Computed values

We ran GGA-PBE on TaIrSb (space group F$\bar{4}$3m) and found that its total spin moment is 0.00 μB/formula unit.
When Sr2CoTaO6 (space group C2/m) is calculated with r2SCAN+U, the total spin moment is 0.00 μB/formula unit.
We ran HSE06 on MgZnSe$_{2}$ (space group I$\bar{4}$2d) and found that its total spin moment is 0.00 μB/formula unit.
When Ca$_{12}$SiC$_{23}$ (space group Pm) is calculated with r2SCANh, the total spin moment is 0.00 μB/formula unit.
When MnRhCoGa (space group F$\bar{4}$3m) is calculated with GGA-PBEsol (remark: other calculations of this phase find no net moment), the total spin moment is 4.08 μB/formula unit.
We ran r²SCAN on KAg$_{2}$SbS$_{4}$ (space group I$\bar{4}$2m) and found that its total spin moment is 0.00 μB/formula unit.
When CsRb$_{3}$V$_{4}$F$_{12}$ (space group P6$_{3}$/mmc) is calculated with HSE06, the total spin moment is 0.00 μB/formula unit.
We ran r²SCAN on strontium copper tungstate (Sr$_{2}$CuWO$_{6}$) (space group I4/m) and found that its total spin moment is 0.00 μB/formula unit.